{"formula": "TiV3In2C2", "sg": "P3m1", "xc": "PET-MAD-S 1.6 (machine-learned potential)", "unit cell volume [Å³]": 109.7, "number of formula units Z": 1, "volume per atom [Å³]": 13.71}
{"formula": "HfPbSi4N8", "sg": "R3m", "xc": "DFT-PBEsol", "cell volume V (hexagonal axes) [Å³]": 441.7, "number of formula units Z": 3}
{"formula": "Ga4P3As", "sg": "Amm2", "xc": "GFN1-xTB (tight binding)", "cell volume (16 atoms) [Å³]": 365.2}
{"formula": "HgO2", "sg": "Pa-3", "xc": "DFT-r2SCAN", "conventional cell volume (12 atoms) [Å³]": 165.4}
{"formula": "GeS", "sg": "P6_3mc", "xc": "rev-vdW-DF2", "unit cell volume [Å³]": 89.28, "number of formula units Z": 2}
{"formula": "MoNi4Pd", "sg": "F-43m", "xc": "DFT-r2SCAN", "unit-cell volume (24 atoms) [Å³]": 284.2, "volume per atom [Å³]": 11.84}
{"formula": "AgAl2Se3I", "sg": "Cm", "xc": "DFT-r2SCAN", "conventional cell volume [Å³]": 387.7, "number of formula units Z": 2}
{"formula": "AgInS2", "sg": "Fd-3m", "xc": "DFT-r2SCAN", "unit-cell volume [Å³]": 1274, "number of formula units Z": 16}